DFT results

According to r²SCAN, Mg4NiAg (space group P4/mmm) has a states at the Fermi level of 0.40 per eV per atom.

According to r²SCAN, CmPt2Sn (space group P63/mmc) has a states at the Fermi level of 0.45 per eV per atom.

According to r²SCAN+rVV10, Bi₂Tl₆Cs (space group P4/mmm) has a states at the Fermi level of 0.53 per eV per atom.

At the r²SCAN level, WCrRuPt (space group Pmmm) shows a states at the Fermi level of 0.46 per eV per atom.

At the r²SCAN+rVV10 level, NiSe₂Br (space group C2/m) shows a states at the Fermi level of 0.41 per eV per atom.

According to r²SCAN+rVV10, Ta3WSe2S6 (space group Imm2) has a states at the Fermi level of 0.25 per eV per atom.

According to r²SCAN+U, ZrNi₄Cu₃O₁₂ (space group Im3̄) has a states at the Fermi level of 0.17 per eV per atom.

According to r²SCAN, Ir₂Ca₂Si (space group C2/c) has a states at the Fermi level of 0.23 per eV per atom.